DFT results

r²SCAN gives Cu1 In2 Zn1 (space group P6$_3$/mmc) a theoretical density of 7.529 g/cm^3, a mean nearest-neighbor separation of 2.697 Å, a length of lattice vector a of 4.282 Å, a c-axis length of 9.963 Å and an average of the 11 shortest interatomic distances from the Cu site of 2.891 Å. r²SCAN+rVV10 predicts that amorphous lanthanum hafnium strontium oxide (Hf/(La+Hf+Sr) = 0.2, Sr/(La+Hf+Sr) = 0.19) (remark: a learned potential made the glass) has a density (d) of 6.461 g/cm^3, a Young's modulus E of 78.216 GPa, a mean coordination of the cations of 6.224, an average bond length of 2.406 Å and an energy of formation ΔE$_f$ of -3.595 eV per atom.